Task: estimate the DFT-r2SCAN result for InPuO<sub>4</sub> [Cmmm].
Answer: effective mass of electrons along the crystallographic c axis 5.1 mₑ, electron mass parallel to the b-axis 18 mₑ and m<sub>e</sub>* along a 18 mₑ

Task: estimate the DFT-r2SCAN result for Ag2V2O7 [C2/c].
Answer: electron mass parallel to the b-axis 0.71 mₑ, electron effective mass in a direction tilted 11 degrees from the perpendicular to the ab plane 3.0 mₑ and effective mass m<sub>n</sub>* for electrons 11° away from the a axis 12 mₑ

Task: estimate the DFT-r2SCAN result for HgGeF<sub>6</sub> [R-3].
Answer: m<sub>e</sub>* (∥ ab) 0.60 mₑ and effective mass of electrons along the crystallographic c axis 0.54 mₑ

Q: What does DFT-r2SCAN give for LaCuSnS3 [P21/m]?
A: The electron mass parallel to the b-axis is 0.66 mₑ, the electron effective mass in a direction tilted 21 degrees from the perpendicular to the ab plane is 0.87 mₑ and the effective mass m<sub>n</sub>* for electrons 21° away from the a axis is 2.7 mₑ.

Task: estimate the DFT-r2SCAN result for Sr<sub>2</sub>CaO<sub>3</sub> [P-3m1].
Answer: m<sub>e</sub>* (∥ ab) 0.53 mₑ and effective mass of electrons along the crystallographic c axis 0.55 mₑ

Q: What does r2SCAN+rVV10 give for K2LiPuCl6 [P21/c]?
A: The electron mass parallel to the b-axis is 36 mₑ and the CB effective mass m<sub>e</sub>* at 19° from the a* direction is 45 mₑ.

Q: What does r2SCAN+rVV10 give for DyHI2 [R3m]?
A: The m<sub>e</sub>* (∥ ab) is 1.2 mₑ and the effective mass of electrons along the crystallographic c axis is 0.46 mₑ.

Q: What does DFT-r2SCAN give for tetragonal strontium tungstate?
A: The m<sub>e</sub>* (∥ ab) is 2.5 mₑ and the effective mass of electrons along the crystallographic c axis is 9.6 mₑ.

Q: What does r2SCAN+rVV10 give for trigonal NaZnScCl6 [P-31c]?
A: The m<sub>e</sub>* (∥ ab) is 4.2 mₑ and the effective mass of electrons along the crystallographic c axis is 21 mₑ.

Q: What does r2SCAN+rVV10 give for Rb<sub>3</sub>BiCl<sub>6</sub> [P2<sub>1</sub>/c]?
A: The electron mass parallel to the b-axis is 1.4 mₑ, the effective mass m<sub>n</sub>* for electrons 3° away from the a axis is 2.8 mₑ and the electron effective mass in a direction tilted 3 degrees from the perpendicular to the ab plane is 5.9 mₑ.

Q: What does DFT-r2SCAN give for In<sub>4</sub>B<sub>6</sub>O<sub>15</sub> [R3]?
A: The m<sub>e</sub>* (∥ ab) is 0.56 mₑ and the effective mass of electrons along the crystallographic c axis is 0.55 mₑ.

Task: estimate the DFT-r2SCAN result for chondrodite Mg<sub>5</sub>Si<sub>2</sub>O<sub>8</sub>F<sub>2</sub>.
Answer: electron mass parallel to the b-axis 0.44 mₑ, CB effective mass m<sub>e</sub>* at 22° from the a* direction 0.44 mₑ and electron mass 22° off the c-axis 0.46 mₑ

Task: estimate the r2SCAN+rVV10 result for Ca<sub>2</sub>CuO<sub>2</sub>Br<sub>2</sub> [I4/mmm].
Answer: m<sub>e</sub>* (∥ ab) 0.83 mₑ

Q: What does r2SCAN+rVV10 give for C<sub>10</sub>H<sub>20</sub>N<sub>2</sub>O<sub>3</sub> [P1]?
A: The m<sub>e</sub>* along a is 2.5 mₑ and the electron effective mass perpendicular to the ac plane is 31 mₑ.

Q: What does DFT-r2SCAN give for K2Ga4O7 [P-31m]?
A: The m<sub>e</sub>* (∥ ab) is 0.31 mₑ and the effective mass of electrons along the crystallographic c axis is 0.37 mₑ.

Q: What does r2SCAN+U give for Bi<sub>3</sub>FeO<sub>7</sub> [P2<sub>1</sub>]?
A: The CB effective mass m<sub>e</sub>* at 7° from the a* direction is 0.97 mₑ, the electron mass parallel to the b-axis is 2.0 mₑ and the electron mass 7° off the c-axis is 2.6 mₑ.

Task: estimate the r2SCAN+rVV10 result for C<sub>12</sub>H<sub>26</sub>N<sub>6</sub>O<sub>8</sub> [P-1].
Answer: electron effective mass along an axis tilted 4 degrees from [110] 1.3 mₑ, electron effective mass along an axis tilted 7 degrees from [1−11] 1.4 mₑ and electron effective mass along an axis tilted 30 degrees from [10−1] 4.3 mₑ

Task: estimate the DFT-r2SCAN result for HfZr<sub>2</sub>Au<sub>4</sub>Sn<sub>4</sub> [I-42m].
Answer: m<sub>e</sub>* (∥ ab) 1.0 mₑ and effective mass of electrons along the crystallographic c axis 0.35 mₑ

Task: estimate the DFT-r2SCAN result for InPF<sub>6</sub> [R-3m].
Answer: m<sub>e</sub>* (∥ ab) 0.91 mₑ and effective mass of electrons along the crystallographic c axis 0.97 mₑ

Task: estimate the r2SCAN+rVV10 result for NaTlTeCl<sub>6</sub> [P-31c].
Answer: m<sub>e</sub>* (∥ ab) 1.8 mₑ and effective mass of electrons along the crystallographic c axis 1.6 mₑ

Task: estimate the r2SCAN+rVV10 result for Sr<sub>2</sub>ZnSbP [P2<sub>1</sub>/m].
Answer: electron mass parallel to the b-axis 0.50 mₑ, CB effective mass m<sub>e</sub>* at 10° from the a* direction 0.55 mₑ and electron mass 10° off the c-axis 1.1 mₑ

Q: What does r2SCAN+rVV10 give for KTaOI4 [C2]?
A: The electron mass 8° off the c-axis is 0.58 mₑ, the CB effective mass m<sub>e</sub>* at 8° from the a* direction is 4.4 mₑ and the electron mass parallel to the b-axis is 4.7 mₑ.

Q: What does r2SCAN+rVV10 give for C10H13N3O6 [P1]?
A: The m<sub>e</sub>* at 13° from b is 4.1 mₑ and the effective mass m<sub>n</sub>* for electrons 4° away from the a axis is 15 mₑ.

Q: What does r2SCAN+rVV10 give for Ba3P2S8 [P-3m1]?
A: The m<sub>e</sub>* (∥ ab) is 0.42 mₑ and the effective mass of electrons along the crystallographic c axis is 0.83 mₑ.